tetragonal RhNi2CaB in P4/mmm
functional: r²SCAN
energy width ΔE of the hyperbolic window: 0.00 eV
average interband ε₂ between 800 and 2500 nm: 38

trigonal Ga2Ag7 in P-31m
functional: r²SCAN
energy width ΔE of the hyperbolic window: 0.00 eV
average interband ε₂ between 800 and 2500 nm: 39

monoclinic Ga3In2Zn2 in C2/m
functional: r²SCAN
energy width ΔE of the hyperbolic window: 0.00 eV
average interband ε₂ between 800 and 2500 nm: 91

rhombohedral Pt3PdMg4 in R-3m
functional: r²SCAN
energy width ΔE of the hyperbolic window: 0.00 eV
average interband ε₂ between 800 and 2500 nm: 29

Ba2PtSbN in P4/mmm
functional: r2SCAN+rVV10
energy width ΔE of the hyperbolic window: 2.15 eV
average interband ε₂ between 800 and 2500 nm: 3.8

orthorhombic Pd3S in Cmcm
functional: r²SCAN
energy width ΔE of the hyperbolic window: 0.00 eV
average interband ε₂ between 800 and 2500 nm: 36

tetragonal GaAu2AgTe4 in I-42m
functional: r2SCAN+rVV10
energy width ΔE of the hyperbolic window: 0.00 eV
average interband ε₂ between 800 and 2500 nm: 14

rhombohedral NiCo3Y2 in R-3m
functional: r²SCAN
energy width ΔE of the hyperbolic window: 0.00 eV
average interband ε₂ between 800 and 2500 nm: 47